Computed values

Ag3CuRu2 [Amm2, orthorhombic], -1.5% biaxial strain in the (001) plane by LDA → magnetic moment 0.00 μB per atom